Calculated properties

* Li2AgBiI6 [R3]: r2SCAN+rVV10 theoretical energy gap 2.4 eV
* La2SnO2S3 [Pnma]: HSE06 hybrid DFT theoretical energy gap 2.8 eV
* Ga2BiSb [I-42d]: HSE06 with spin-orbit coupling theoretical energy gap 0.0 eV
* Mn2NbO3(PO4) [Cm]: HSE06 hybrid DFT theoretical energy gap 4.0 eV
* KPuF6 [P-31c]: HSE06 hybrid DFT theoretical energy gap 3.8 eV
* delta-Ni2Al3: HSE06 hybrid DFT theoretical energy gap 0.0 eV
* ZrAu2Ga [I4/mmm]: r2SCAN+SOC theoretical energy gap 0.0 eV
* TiCuB [Cmcm], biaxially strained by -0.75% in the (001) plane: DFT (PBEsol) theoretical energy gap 0.0 eV